DFT results

RbAu3Se2 in No. 164, holes
functional: HSE06+SOC
peak thermoelectric power factor per relaxation time at 300 K for a thermopower magnitude of 100 μV/K or more: 6.0 ×10¹⁰ W/(m K² s)

AgCuIn2Te4 in No. 82, holes
functional: r²SCAN+SOC
remark: The undoped crystal's own electrons and holes change the coefficient by 10 μV/K or more up to 10¹⁸ per cm³ at 600 K and up to 10¹⁹ at 900 K, and the second set's often at heavier doping and lower temperature too. Those values, of which some even have their sign reversed, hang on the gap, and on giving electrons and holes the same relaxation time. r2SCAN usually makes a gap too narrow. HSE06 gives these bands a gap of 0.75 eV
max. power factor/τ (T = 300 K): 5.1 ×10¹⁰ W/(m K² s)
max. power factor/τ (T = 600 K): 16 ×10¹⁰ W/(m K² s)
max. power factor/τ (T = 900 K): 32 ×10¹⁰ W/(m K² s)

C2H10Li2N2O8S2 in C2/c, holes
functional: r²SCAN+SOC
remark: The holes are so heavy that they may hop rather than move in bands, which the calculation assumes
max. power factor/τ (T = 300 K): 5.3 ×10¹⁰ W/(m K² s)
max. power factor/τ (T = 600 K): 6.3 ×10¹⁰ W/(m K² s)
max. power factor/τ (T = 900 K): 6.2 ×10¹⁰ W/(m K² s)

BeSnAsP in No. 24, electrons
functional: r²SCAN+SOC
remark: The undoped crystal's own electrons and holes change the coefficient by 10 μV/K or more up to 10¹⁸ per cm³ at 900 K, and the second set's often at heavier doping and lower temperature too. Those values hang on the gap, and on giving electrons and holes the same relaxation time. r2SCAN usually makes a gap too narrow. HSE06 gives these bands a gap of 1.33 eV
peak thermoelectric power factor per relaxation time at 300 K for a thermopower magnitude of 100 μV/K or more: 7.0 ×10¹⁰ W/(m K² s)
peak thermoelectric power factor per relaxation time at 600 K for a thermopower magnitude of 100 μV/K or more: 29 ×10¹⁰ W/(m K² s)

ordered BaTe0.5Se2.5 in No. 8, holes
functional: r²SCAN+SOC
remark: The undoped crystal's own electrons and holes change the coefficient by 10 μV/K or more up to 10¹⁸ per cm³ at 600 K and up to 10¹⁹ at 900 K, and the second set's often at heavier doping and lower temperature too. Those values, of which some even have their sign reversed, hang on the gap, and on giving electrons and holes the same relaxation time. r2SCAN usually makes a gap too narrow. HSE06 gives these bands a gap of 0.99 eV
max. power factor/τ (T = 300 K): 20 ×10¹⁰ W/(m K² s)
max. power factor/τ (T = 600 K): 43 ×10¹⁰ W/(m K² s)
max. power factor/τ (T = 900 K): 61 ×10¹⁰ W/(m K² s)

CaHI in P4/nmm, holes
functional: r²SCAN+SOC
peak thermoelectric power factor per relaxation time at 600 K for a thermopower magnitude of 100 μV/K or more: 14 ×10¹⁰ W/(m K² s)

η-Ta2N3 in Pnma, holes
functional: r²SCAN+SOC
remark: The undoped crystal's own electrons and holes change the coefficient by 10 μV/K or more up to 10²¹ per cm³ at 300 K, up to 10²¹ at 600 K and up to 10²¹ at 900 K, and the second set's often at heavier doping and lower temperature too. Those values hang on the overlap, and on giving electrons and holes the same relaxation time. r2SCAN can close a real gap. HSE06 gives these bands no gap
max. power factor/τ (T = 300 K): 0.31 ×10¹⁰ W/(m K² s)
max. power factor/τ (T = 600 K): 1.5 ×10¹⁰ W/(m K² s)
max. power factor/τ (T = 900 K): 3.8 ×10¹⁰ W/(m K² s)

Rb2AgAsS4 in P-1, electrons
functional: r²SCAN+SOC
max. power factor/τ (T = 300 K): 4.5 ×10¹⁰ W/(m K² s)
max. power factor/τ (T = 600 K): 13 ×10¹⁰ W/(m K² s)
max. power factor/τ (T = 900 K): 21 ×10¹⁰ W/(m K² s)

copper(I) vanadate in No. 121, electrons
functional: r²SCAN+SOC
remark: The undoped crystal's own electrons and holes change the coefficient by 10 μV/K or more up to 10¹⁹ per cm³ at 600 K and up to 10¹⁹ at 900 K, and the second set's often at heavier doping and lower temperature too. Those values hang on the gap, and on giving electrons and holes the same relaxation time. r2SCAN usually makes a gap too narrow. HSE06 gives these bands a gap of 1.79 eV
max. power factor/τ (T = 300 K): 3.2 ×10¹⁰ W/(m K² s)
max. power factor/τ (T = 600 K): 8.6 ×10¹⁰ W/(m K² s)
max. power factor/τ (T = 900 K): 16 ×10¹⁰ W/(m K² s)

C10H12CdN4O4 in P-1, electrons
functional: r²SCAN+SOC
max. power factor/τ (T = 300 K): 5.7 ×10¹⁰ W/(m K² s)
max. power factor/τ (T = 600 K): 9.0 ×10¹⁰ W/(m K² s)
max. power factor/τ (T = 900 K): 10 ×10¹⁰ W/(m K² s)

BaAl2Ti2O8 in No. 147, holes
functional: r²SCAN+SOC
max. power factor/τ (T = 300 K): 20 ×10¹⁰ W/(m K² s)
max. power factor/τ (T = 600 K): 27 ×10¹⁰ W/(m K² s)
max. power factor/τ (T = 900 K): 25 ×10¹⁰ W/(m K² s)

K2(OH)Br in No. 11, holes
functional: HSE06+SOC
max. power factor/τ (T = 300 K): 6.4 ×10¹⁰ W/(m K² s)
max. power factor/τ (T = 600 K): 8.7 ×10¹⁰ W/(m K² s)
max. power factor/τ (T = 900 K): 8.8 ×10¹⁰ W/(m K² s)

BaAg2MgV2O8 in P-3, electrons
functional: HSE06+SOC
max. power factor/τ (T = 300 K): 9.5 ×10¹⁰ W/(m K² s)
max. power factor/τ (T = 600 K): 14 ×10¹⁰ W/(m K² s)
max. power factor/τ (T = 900 K): 15 ×10¹⁰ W/(m K² s)

potassium rhodizonate (KC3O3), holes
functional: r²SCAN+SOC
remark: The undoped crystal's own electrons and holes change the coefficient by 10 μV/K or more up to 10¹⁸ per cm³ at 900 K, and the second set's often at heavier doping and lower temperature too. Those values hang on the gap, and on giving electrons and holes the same relaxation time. r2SCAN usually makes a gap too narrow. HSE06 gives these bands a gap of 1.79 eV; The holes are so heavy that they may hop rather than move in bands, which the calculation assumes
max. power factor/τ (T = 300 K): 7.9 ×10¹⁰ W/(m K² s)
max. power factor/τ (T = 600 K): 8.5 ×10¹⁰ W/(m K² s)
max. power factor/τ (T = 900 K): 8.4 ×10¹⁰ W/(m K² s)

AgCuCdSiTe4 in I-4, electrons
functional: r²SCAN+SOC
remark: The undoped crystal's own electrons and holes change the coefficient by 10 μV/K or more up to 10¹⁸ per cm³ at 900 K, and the second set's often at heavier doping and lower temperature too. Those values hang on the gap, and on giving electrons and holes the same relaxation time. r2SCAN usually makes a gap too narrow. HSE06 gives these bands a gap of 0.96 eV
max. power factor/τ (T = 300 K): 4.5 ×10¹⁰ W/(m K² s)
max. power factor/τ (T = 600 K): 14 ×10¹⁰ W/(m K² s)
max. power factor/τ (T = 900 K): 24 ×10¹⁰ W/(m K² s)

AgInGeTe4 in No. 82, electrons
functional: HSE06+SOC
max. power factor/τ (T = 300 K): 8.3 ×10¹⁰ W/(m K² s)
max. power factor/τ (T = 600 K): 24 ×10¹⁰ W/(m K² s)
max. power factor/τ (T = 900 K): 37 ×10¹⁰ W/(m K² s)

α-zinc phosphate in No. 15, holes
functional: HSE06+SOC
max. power factor/τ (T = 300 K): 7.4 ×10¹⁰ W/(m K² s)
max. power factor/τ (T = 600 K): 13 ×10¹⁰ W/(m K² s)
max. power factor/τ (T = 900 K): 16 ×10¹⁰ W/(m K² s)

AgCuHgSnS4 in I-4, holes
functional: r²SCAN+SOC
remark: The undoped crystal's own electrons and holes change the coefficient by 10 μV/K or more up to 10¹⁹ per cm³ at 300 K, up to 10²⁰ at 600 K and up to 10²⁰ at 900 K, and the second set's often at heavier doping and lower temperature too. Those values, of which some even have their sign reversed, hang on the gap, and on giving electrons and holes the same relaxation time. r2SCAN usually makes a gap too narrow. HSE06 gives these bands a gap of 0.72 eV
max. power factor/τ (T = 300 K): 15 ×10¹⁰ W/(m K² s)
max. power factor/τ (T = 600 K): 41 ×10¹⁰ W/(m K² s)
max. power factor/τ (T = 900 K): 59 ×10¹⁰ W/(m K² s)

Ca6Sn2NF in No. 225, holes
functional: HSE06+SOC
max. power factor/τ (T = 300 K): 4.5 ×10¹⁰ W/(m K² s)
max. power factor/τ (T = 600 K): 20 ×10¹⁰ W/(m K² s)
max. power factor/τ (T = 900 K): 42 ×10¹⁰ W/(m K² s)

YNiSb in F-43m, electrons
functional: HSE06+SOC
max. power factor/τ (T = 300 K): 21 ×10¹⁰ W/(m K² s)
max. power factor/τ (T = 600 K): 53 ×10¹⁰ W/(m K² s)
max. power factor/τ (T = 900 K): 89 ×10¹⁰ W/(m K² s)

Heusler Ru2VGa, electrons
functional: HSE06+SOC
max. power factor/τ (T = 300 K): 6.7 ×10¹⁰ W/(m K² s)
max. power factor/τ (T = 600 K): 18 ×10¹⁰ W/(m K² s)
max. power factor/τ (T = 900 K): 33 ×10¹⁰ W/(m K² s)

Ba6Te2Se3S in No. 12, holes
functional: r²SCAN+SOC
peak thermoelectric power factor per relaxation time at 300 K for a thermopower magnitude of 100 μV/K or more: 5.6 ×10¹⁰ W/(m K² s)

aluminum arsenite in No. 148, holes
functional: HSE06+SOC
max. power factor/τ (T = 300 K): 4.0 ×10¹⁰ W/(m K² s)
max. power factor/τ (T = 600 K): 10 ×10¹⁰ W/(m K² s)
max. power factor/τ (T = 900 K): 17 ×10¹⁰ W/(m K² s)

calcium indate in No. 63, electrons
functional: r²SCAN+SOC
max. power factor/τ (T = 300 K): 2.1 ×10¹⁰ W/(m K² s)
max. power factor/τ (T = 600 K): 5.9 ×10¹⁰ W/(m K² s)
max. power factor/τ (T = 900 K): 11 ×10¹⁰ W/(m K² s)